Calculated properties

spinel-type potassium tetracyanocadmate / r2SCAN meta-GGA / theoretical band gap 6.49 eV
Sr2GaTaO6 in I4/m, Si on Ga's site / DD-RSH-CAM (remark: further charges may be stable) / transition level above valence band (+1/0) 5.88 eV / transition level below conduction band (+1/0) 1.10 eV
La5O4(SeO3)2Cl3 in C2/m, monoclinic / HSE06 hybrid DFT / theoretical band gap 5.31 eV
Ta6CoSn2 in P31m, Pb substituting for Sn, 1 in 6 / PET-MAD-S 1.6 (machine-learned potential) / substitution energy 1.08 eV
WSi2(101) on BaMg2Sb2(0001) / r²SCAN+rVV10 with HSE06 band edges (remark: this method failed a lab check: a barrier's change between two metals on one substrate) / electron barrier 0.34 eV / hole barrier 0.83 eV
Na3TiV3O8 in C2/m, monoclinic / r²SCAN+U shifted to the HSE06 gap / refractive index at long wavelengths 2.01 / electronic permittivity 4.04 / refractive index at 589 nm 2.10 / birefringence at long wavelengths 0.335 / birefringence at 589 nm 0.456 / onset of direct absorption at 1 per μm 2.87 eV
Ti3Si4C7 in R3m, rhombohedral, -1% isotropic strain within the (10-10) plane / r2SCAN meta-GGA (remark: without LO-TO splitting) / highest zone-center phonon frequency 887 cm⁻¹
Sr2NbO4 in I4/mmm, tetragonal, wavelength: 633, thickness: 10 / DFT (PBEsol) / least plasma energy over polarisations 1.18 eV / ratio of the second-greatest to the greatest of the three principal plasma energies 1 / width of the clear window above the lowest plasmon 0.34 eV / reflectance at 633 nm 7 % / plasmonic quality −ε1/ε2 at 633 nm 0.00 / lightness L* 33
Lu2Mn2O7 in Fd-3m / r²SCAN+U and HSE06 / static dielectric constant 20.1
Cu3VTe3S in R3m, self-trapped electron / r2SCAN meta-GGA (remark: no self-trapped carrier was found) / trapping energy 0.00 eV
Na2TlInCl6 in R3, rhombohedral / HSE06 hybrid DFT / theoretical band gap 4.35 eV
AlPS4 in I-4 / r2SCAN meta-GGA / electron density of states mass 0.92 m_e / effective density of conduction states at 300 K 2.2e+19 per cm³ / distance to the next conduction band 1.19 eV / hole mass 1.4 m_e / hole density of states mass 3.1 m_e / effective density of valence states at 300 K 1.4e+20 per cm³